Calculated properties

Calculations on Au5SbS4 in P-1 with r2SCAN+rVV10 yield a volume of 22.9 Å³/atom. Calculations on intermetallic CoPt2Cu3 in Pmmm (+1.5% biaxial strain parallel to (001)) with r²SCAN yield a volume of 13.1 Å³/atom.